[DFT (PBEsol)] Sm₃CSb (Pm3̄m): f → unoccupied band transition energy within Hubbard-I = 5.3 eV
[DFT (PBEsol)] filled skutterudite YbCo₄P₁₂: f → unoccupied band transition energy within Hubbard-I = 0.8 eV
[DFT (PBEsol)] Eu₂Pd₅AuH (Pmmm): f → unoccupied band transition energy within Hubbard-I = 7.0 eV